Computed values

- Cs4SnSiP4 in I222: r2SCAN+rVV10 volume of the unit cell (20 atoms) 689.2 Å³, volume per atom 34.46 Å³
- Ir₄AgCu in Amm2: r2SCAN volume of the unit cell (12 atoms) 171.5 Å³, volume per atom 14.29 Å³
- InGa₂BN₄ in R3m: MACE-MPA-0 (machine-learned potential) volume of the unit cell (hexagonal axes) 265.8 Å³, number of formula units Z 3, volume per atom 11.07 Å³
- Pt₂In₃ in P3̄m1: r2SCAN volume of the unit cell (5 atoms) 100.6 Å³